First-principles data

Calculations on Li₂B₂Se₅ (space group No. 15) with r²SCAN yield a unit cell volume (Z = 4) of 669.2 Å³. With r²SCAN+rVV10, we obtain for V₂MoO₈ (space group No. 11) a conventional cell volume of 897.6 Å³, a number of formula units Z of 6 and a volume per atom of 13.60 Å³. Calculations on YSiTe₃ (space group No. 162) with HSE06+D3 yield a volume of the unit cell of 337.1 Å³ and a number of atoms in the cell of 10. With PBEsol, we obtain for MgIn₂Te (space group No. 139) a unit cell volume of 219.2 Å³ and a number of atoms in the cell of 8.